Computed values

tetragonal MgMn4S4Te [#119] by MS2 (remark: another spin order may be lower) → total magnetic moment per formula unit 20.02 μB
trigonal Na2SrMnP2O8 [#164] by revTPSS (remark: another spin order may be lower) → total magnetic moment per formula unit 5.00 μB
CsBiO2 [Pbcm] by r2SCAN+rVV10 → total magnetic moment per formula unit 0.00 μB
triclinic Li3CuB3O7 [#2] by r2SCAN+U → total magnetic moment per formula unit 0.00 μB
rhombohedral Mg3Mo2O8F2 [#166] by r2SCAN+rVV10 → total magnetic moment per formula unit 0.00 μB
tetragonal HoPd4Au2Hg [#139] by vdW-DF3-opt2 (remark: 4f moments left out) → total magnetic moment per formula unit 0.00 μB
rhombohedral Ti4Nb3C2N5 [#166] by r2SCAN → total magnetic moment per formula unit 0.00 μB
hexagonal Y2ZnSi3 [#187] by PBEsol → total magnetic moment per formula unit 0.00 μB